{"compound": "hexagonal TiMnP", "space_group": "P-62m", "method": "r2SCAN", "magnetic moment [μB/atom]": 0.00}
{"compound": "trigonal NiCl3", "space_group": "P312", "method": "r2SCAN+U+rVV10", "effective mass of electrons [m_0]": 9.30}
{"compound": "Ba3YRhO6", "space_group": "R-3c", "method": "r2SCAN", "ab-plane effective electron mass [m_0]": 4.0, "electron m* (∥ c) [m_0]": 1.9}
{"compound": "tetragonal LaBiCu2O2S2", "space_group": "P4mm", "system": "O-site N", "method": "HSE06", "(-/0) thermodynamic transition level above the valence band edge [eV]": 0.02, "(-/0) thermodynamic transition level below the conduction band edge [eV]": 1.40}
{"compound": "SrIrIn2", "space_group": "Cmcm", "method": "r2SCAN+rVV10", "calculated band gap [eV]": 0.00}
{"compound": "tetragonal AgBiMo2O8", "space_group": "I-4", "system": "holes", "method": "r2SCAN+SOC", "remark": "The holes are so heavy that they may hop rather than move in bands, which the calculation assumes", "S at carrier concentration 1e+18 cm⁻³ and T = 300 K [μV/K]": 783, "S at carrier concentration 1e+19 cm⁻³ and T = 300 K [μV/K]": 584, "S at carrier concentration 1e+20 cm⁻³ and T = 300 K [μV/K]": 386, "S at carrier concentration 1e+21 cm⁻³ and T = 300 K [μV/K]": 185}
{"compound": "alpha-MoSi2", "space_group": "I4/mmm", "system": "dilute Ga solute", "method": "r2SCAN", "remark": "it replaces Si", "dissolution energy at saturation [eV]": 0.11, "change in volume on solute incorporation [Å³ per solute atom]": 2.4}
{"compound": "monoclinic CsLuW2O8", "space_group": "P2/c", "method": "r2SCAN", "remark": "without LO-TO splitting", "ω_max(Γ) [cm-1]": 981}